At the r2SCAN+rVV10 with HSE06 band edges level, P-421m BaS3(101) on C2/c ZrMo2O8(20-1) shows a valence band discontinuity ΔE<sub>v</sub> (positive if higher in BaS<sub>3</sub>) of 3.54 eV and a conduction band discontinuity ΔE<sub>c</sub> (positive if higher in BaS<sub>3</sub>) of 1.66 eV.

At the r2SCAN+rVV10 with HSE06 band edges level, Pm-3m BaZrO3(110) on P42/nmc HfO2(100) shows a valence band discontinuity ΔE<sub>v</sub> (positive if higher in BaZrO<sub>3</sub>) of 0.140 eV and a conduction band discontinuity ΔE<sub>c</sub> (positive if higher in BaZrO<sub>3</sub>) of -1.49 eV.

According to r2SCAN+rVV10 with HSE06 band edges, the TiO<sub>2</sub>(100) [P4<sub>2</sub>/mnm]/La<sub>2</sub>SiO<sub>5</sub>(010) heterojunction has a valence band discontinuity ΔE<sub>v</sub> (positive if higher in TiO<sub>2</sub>) of -0.35 eV and a conduction band discontinuity ΔE<sub>c</sub> (positive if higher in TiO<sub>2</sub>) of -3.22 eV.

According to r2SCAN+rVV10 with HSE06 band edges, P63/mmc MoSe2(0001) on Immm LiC(101) has a valence band discontinuity ΔE<sub>v</sub> (positive if higher in MoSe<sub>2</sub>) of 0.92 eV and a conduction band discontinuity ΔE<sub>c</sub> (positive if higher in MoSe<sub>2</sub>) of -2.32 eV.

According to HSE06, the ZnSnAs<sub>2</sub>(110)/GaAs(110) heterojunction (remark: not checked against measurements) has a valence band discontinuity ΔE<sub>v</sub> (positive if higher in ZnSnAs<sub>2</sub>) of 0.11 eV and a conduction band discontinuity ΔE<sub>c</sub> (positive if higher in ZnSnAs<sub>2</sub>) of -0.57 eV.

At the r2SCAN+rVV10 with HSE06 band edges level, the BaMgF<sub>4</sub>(010)/ZnGa<sub>2</sub>O<sub>4</sub>(110) heterojunction shows a valence band discontinuity ΔE<sub>v</sub> (positive if higher in BaMgF<sub>4</sub>) of -2.47 eV and a conduction band discontinuity ΔE<sub>c</sub> (positive if higher in BaMgF<sub>4</sub>) of 2.58 eV.

According to r2SCAN+rVV10 with HSE06 band edges, the tetragonal GeO<sub>2</sub>(100)/MgB<sub>7</sub>(011) heterojunction has a valence band discontinuity ΔE<sub>v</sub> (positive if higher in GeO<sub>2</sub>) of -3.05 eV and a conduction band discontinuity ΔE<sub>c</sub> (positive if higher in GeO<sub>2</sub>) of -1.45 eV.

According to r2SCAN+rVV10 with HSE06 band edges, I-43d Th3Sb4(110) on F-43m GaP(110) has a valence band discontinuity ΔE<sub>v</sub> (positive if higher in Th<sub>3</sub>Sb<sub>4</sub>) of 0.68 eV and a conduction band discontinuity ΔE<sub>c</sub> (positive if higher in Th<sub>3</sub>Sb<sub>4</sub>) of -1.40 eV.

At the r2SCAN+rVV10 with HSE06 band edges level, Fm-3m CsF(100) on P42/mnm SnO2(100) shows a valence band discontinuity ΔE<sub>v</sub> (positive if higher in CsF) of 2.07 eV and a conduction band discontinuity ΔE<sub>c</sub> (positive if higher in CsF) of 6.57 eV.

At the r2SCAN+rVV10 with HSE06 band edges level, Fm-3m ZrO2(110) on Aea2 Si2CN4(100) shows a valence band discontinuity ΔE<sub>v</sub> (positive if higher in ZrO<sub>2</sub>) of -1.09 eV and a conduction band discontinuity ΔE<sub>c</sub> (positive if higher in ZrO<sub>2</sub>) of -1.86 eV.

At the r2SCAN+rVV10 with HSE06 band edges level, the AlPO<sub>4</sub>(0001)/NaBiO<sub>3</sub>(0001) heterojunction shows a valence band discontinuity ΔE<sub>v</sub> (positive if higher in AlPO<sub>4</sub>) of 0.876 eV and a conduction band discontinuity ΔE<sub>c</sub> (positive if higher in AlPO<sub>4</sub>) of 6.08 eV.

At the r2SCAN+rVV10 with HSE06 band edges level, the ScAl<sub>3</sub>N<sub>4</sub>(010) [wurtzite (11-20)]/BaCu<sub>2</sub>O<sub>2</sub>(100) heterojunction shows a valence band discontinuity ΔE<sub>v</sub> (positive if higher in ScAl<sub>3</sub>N<sub>4</sub>) of -0.28 eV and a conduction band discontinuity ΔE<sub>c</sub> (positive if higher in ScAl<sub>3</sub>N<sub>4</sub>) of 2.18 eV.

At the r2SCAN+rVV10 with HSE06 band edges level, R-3 CaSnF6(01-12) on F-43m InSb(110) shows a valence band discontinuity ΔE<sub>v</sub> (positive if higher in CaSnF<sub>6</sub>) of -6.55 eV and a conduction band discontinuity ΔE<sub>c</sub> (positive if higher in CaSnF<sub>6</sub>) of 1.33 eV.

At the r2SCAN+rVV10 with dielectric-dependent hybrid r2SCAN band edges level, P-4m2 HgCdTe2(001) [zincblende (100)] on P-4m2 CdZnTe2(001) [zincblende (100)], fit 2 (remark: not checked against measurements) shows a valence band discontinuity ΔE<sub>v</sub> (positive if higher in HgCdTe<sub>2</sub>) of 0.24 eV and a conduction band discontinuity ΔE<sub>c</sub> (positive if higher in HgCdTe<sub>2</sub>) of -1.07 eV.

According to r2SCAN+rVV10 with HSE06 band edges, the AgIn<sub>5</sub>Se<sub>8</sub>(001)/PbZrO<sub>3</sub>(001) heterojunction has a valence band discontinuity ΔE<sub>v</sub> (positive if higher in AgIn<sub>5</sub>Se<sub>8</sub>) of -0.52 eV and a conduction band discontinuity ΔE<sub>c</sub> (positive if higher in AgIn<sub>5</sub>Se<sub>8</sub>) of -2.87 eV.

At the r2SCAN+rVV10 level, the CuGaS<sub>2</sub>(110)/Si<sub>3</sub>Ge(112) [diamond structure (110)] heterojunction (remark: not checked against measurements) shows a valence band discontinuity ΔE<sub>v</sub> (positive if higher in CuGaS<sub>2</sub>) of -0.46 eV.

At the r2SCAN+rVV10 with HSE06 band edges level, the Zn<sub>2</sub>PN<sub>3</sub>(100)/SnO<sub>2</sub>(100) heterojunction shows a valence band discontinuity ΔE<sub>v</sub> (positive if higher in Zn<sub>2</sub>PN<sub>3</sub>) of 2.48 eV and a conduction band discontinuity ΔE<sub>c</sub> (positive if higher in Zn<sub>2</sub>PN<sub>3</sub>) of 3.84 eV.

According to r2SCAN+rVV10 with HSE06 band edges, the hexagonal MoS<sub>2</sub>(0001)/tetragonal HfO<sub>2</sub>(101) heterojunction has a valence band discontinuity ΔE<sub>v</sub> (positive if higher in MoS<sub>2</sub>) of 2.71 eV and a conduction band discontinuity ΔE<sub>c</sub> (positive if higher in MoS<sub>2</sub>) of -2.15 eV. When the interface of HfO2 with MoS2 is measured, the conduction band offset is 1.52 eV (HfO2's edge is the higher, monolayer MoS2).

At the r2SCAN+rVV10 with HSE06 band edges level, the ScN(100)/monoclinic HfZrO<sub>4</sub>(001) [ferroelectric hafnia (100)] heterojunction shows a valence band discontinuity ΔE<sub>v</sub> (positive if higher in ScN) of 2.61 eV and a conduction band discontinuity ΔE<sub>c</sub> (positive if higher in ScN) of -2.18 eV.

At the r2SCAN+rVV10 with HSE06 band edges level, the ZrSe<sub>3</sub>(001)/CuScO<sub>2</sub>(11-20) heterojunction shows a valence band discontinuity ΔE<sub>v</sub> (positive if higher in ZrSe<sub>3</sub>) of -0.43 eV and a conduction band discontinuity ΔE<sub>c</sub> (positive if higher in ZrSe<sub>3</sub>) of -3.14 eV.

At the r2SCAN+rVV10 with HSE06 band edges level, the ZnAl<sub>2</sub>Te<sub>4</sub>(100)/ZnSe(110) heterojunction shows a valence band discontinuity ΔE<sub>v</sub> (positive if higher in ZnAl<sub>2</sub>Te<sub>4</sub>) of -0.04 eV and a conduction band discontinuity ΔE<sub>c</sub> (positive if higher in ZnAl<sub>2</sub>Te<sub>4</sub>) of -0.19 eV.

At the r2SCAN+rVV10 with dielectric-dependent hybrid r2SCAN band edges level, the GaP(110)/AlGaAs<sub>2</sub>(112) [zincblende (110)] heterojunction, coincidence cell 2 (remark: not checked against measurements) shows a valence band discontinuity ΔE<sub>v</sub> (positive if higher in GaP) of -0.26 eV and a conduction band discontinuity ΔE<sub>c</sub> (positive if higher in GaP) of 0.18 eV.

At the r2SCAN+rVV10 with HSE06 band edges level, the CuGaS<sub>2</sub>(110)/La<sub>2</sub>Hf<sub>2</sub>O<sub>7</sub>(110) heterojunction shows a valence band discontinuity ΔE<sub>v</sub> (positive if higher in CuGaS<sub>2</sub>) of 2.18 eV and a conduction band discontinuity ΔE<sub>c</sub> (positive if higher in CuGaS<sub>2</sub>) of -1.54 eV.

According to r2SCAN+rVV10 with HSE06 band edges, the MnS(100)/TeO<sub>2</sub>(100) heterojunction has a valence band discontinuity ΔE<sub>v</sub> (positive if higher in MnS) of 1.90 eV and a conduction band discontinuity ΔE<sub>c</sub> (positive if higher in MnS) of 0.592 eV.

According to r2SCAN+rVV10 with HSE06 band edges, Cmcm Ta3N5(110) on R-3c Ga2O3(01-12) has a valence band discontinuity ΔE<sub>v</sub> (positive if higher in Ta<sub>3</sub>N<sub>5</sub>) of 2.08 eV and a conduction band discontinuity ΔE<sub>c</sub> (positive if higher in Ta<sub>3</sub>N<sub>5</sub>) of -0.32 eV.

At the r2SCAN+rVV10 with HSE06 band edges level, the K<sub>2</sub>PdCl<sub>6</sub>(111)/Ge(111) heterojunction shows a valence band discontinuity ΔE<sub>v</sub> (positive if higher in K<sub>2</sub>PdCl<sub>6</sub>) of -1.30 eV and a conduction band discontinuity ΔE<sub>c</sub> (positive if higher in K<sub>2</sub>PdCl<sub>6</sub>) of 0.168 eV.

According to r2SCAN+rVV10 with HSE06 band edges, the AlInAs<sub>2</sub>(112) [zincblende (110)]/CuInSe<sub>2</sub>(110) heterojunction, coincidence cell 2 (remark: not checked against measurements) has a valence band discontinuity ΔE<sub>v</sub> (positive if higher in AlInAs<sub>2</sub>) of 0.12 eV and a conduction band discontinuity ΔE<sub>c</sub> (positive if higher in AlInAs<sub>2</sub>) of 0.78 eV.

At the r2SCAN+rVV10 with HSE06 band edges level, I-42d CuBS2(101) on P4/ncc Sr3SiO5(110) shows a valence band discontinuity ΔE<sub>v</sub> (positive if higher in CuBS<sub>2</sub>) of 0.400 eV and a conduction band discontinuity ΔE<sub>c</sub> (positive if higher in CuBS<sub>2</sub>) of -2.48 eV.

At the r2SCAN+rVV10 with HSE06 band edges level, the WS<sub>2</sub>(0001)/ThOS(001) heterojunction shows a valence band discontinuity ΔE<sub>v</sub> (positive if higher in WS<sub>2</sub>) of 1.34 eV and a conduction band discontinuity ΔE<sub>c</sub> (positive if higher in WS<sub>2</sub>) of 0.994 eV.

At the r2SCAN+rVV10 with HSE06 band edges level, the BeO(10-10)/CaMg<sub>2</sub>N<sub>2</sub>(10-11) heterojunction shows a valence band discontinuity ΔE<sub>v</sub> (positive if higher in BeO) of -3.94 eV and a conduction band discontinuity ΔE<sub>c</sub> (positive if higher in BeO) of 2.35 eV.

At the r2SCAN+rVV10 with HSE06 band edges level, Fm-3m CsF(100) on Fm-3m BaF2(110) shows a valence band discontinuity ΔE<sub>v</sub> (positive if higher in CsF) of 1.10 eV and a conduction band discontinuity ΔE<sub>c</sub> (positive if higher in CsF) of -0.391 eV.

At the r2SCAN+rVV10 with HSE06 band edges level, P41212 SiO2(001) on F-43m ZnS(100) shows a valence band discontinuity ΔE<sub>v</sub> (positive if higher in SiO<sub>2</sub>) of -1.77 eV and a conduction band discontinuity ΔE<sub>c</sub> (positive if higher in SiO<sub>2</sub>) of 2.38 eV. Measurements on the interface of SiO2 with ZnS find a valence band offset of 2.8 eV (ZnS's edge is the higher, (111) face).